Formula; Symmetry; Theory; Remark; Result
alpha-tin monosulfide; -; rev-vdW-DF2; -; volume of the conventional unit cell (Z = 4) 197.0 Å³
ordered AlP0.5As0.5; P3m1; PBEsol+D3(BJ); -; volume of the conventional unit cell (4 atoms) 84.30 Å³
NiFe; C2/m; PBE; -; "volume of the conventional unit cell 90.75 Å³; number of formula units Z 4; volume per atom 11.34 Å³"
Zr5Pb3; P63/mcm; LAK; -; "volume of the conventional unit cell (16 atoms) 395.8 Å³; volume per atom 24.74 Å³"
Mn5Ge; Cmmm; PET-OMat-S (machine-learned potential); -; volume of the conventional unit cell (Z = 2) 140.1 Å³
Nb3CuRh2; C2/m; PBEsol; -; "volume of the conventional unit cell (Z = 4) 361.7 Å³; volume per atom 15.07 Å³"
La2SnO; Pnma; r2SCAN; -; "volume of the conventional unit cell 460.2 Å³; number of formula units Z 4"
FeNi2S4; C2/m; PBEsol; doubtful: it relaxed to a cell whose proportions differ from the given one's by over 8%; "volume of the conventional unit cell (Z = 2) 185.9 Å³; volume per atom 13.28 Å³"